First-principles data

Ca5Au2N4 in P4/ncc
functional: r2SCAN
volume: 18.8 Å³/atom

Fe2CoGe in F-43m, at 600 K
functional: r2SCAN
frequency below which heat is carried (50%): 139 cm-1
frequency below which heat is carried (90%): 231 cm-1